compound	symmetry	method	result
NaAgFe2S4	Pc	r2SCAN	unit-cell volume 356.8 Å³; number of atoms in the cell 16; volume per atom 22.30 Å³
YSbS	P4/nmm, No. 129	rev-vdW-DF2	unit-cell volume (Z = 2) 144.3 Å³